First-principles data

Formula & Symmetry & Functional & Density of states at the Fermi energy [per eV per atom] \\
\hline
PuCo2Si2 & I4/mmm & r²SCAN & 0.28 \\
Tl5Cu14Se10 & C2/m & r²SCAN & 0.28 \\
NiCuAu & C2/m & r²SCAN & 0.47 \\
La6CuIn2 & P-62m & r²SCAN & 0.91 \\
NiPdAu & P4/nmm & r²SCAN & 0.54 \\
MgRh6SiAs3 & P-6m2 & r²SCAN & 0.43 \\
Rh3SnB & R-3m & r²SCAN & 0.59 \\
Ta2NbAlB8 & P6/mmm & r²SCAN & 0.24 \\
Ag7Au2 & P-31m & r²SCAN & 0.26 \\
ScPd8Sb2 & C2/m & r²SCAN & 0.36 \\
Ca3Co2Ga9 & Immm & r²SCAN & 0.34 \\
Sr3InAlSn2 & Imm2 & r²SCAN & 0.28 \\
Sr2Ga5Al3 & P-4m2 & r²SCAN & 0.20 \\
Nb5VSb2 & P-4m2 & r²SCAN & 0.37 \\
RhPt3 & Cmmm & r²SCAN & 1.42 \\
Zr2IrPdCu2Al2 & P-4m2 & r²SCAN & 0.50 \\
Mg4NiGa3 & Pmm2 & r²SCAN & 0.31 \\
Bi2Sb3 & Cm & r²SCAN+rVV10 & 0.029 \\
HfV2Al4 & I4/mmm & r²SCAN & 0.25 \\
MoCoNi2 & I-4m2 & r²SCAN & 0.66 \\
ScMgAg4 & C2/m & r²SCAN & 0.45 \\
Cu3Sn & I4/mmm & r²SCAN & 0.22 \\
V4MnRu5 & P4/mmm & r²SCAN & 0.77 \\
Hf2TiAl3 & P63/mmc & r²SCAN & 0.66 \\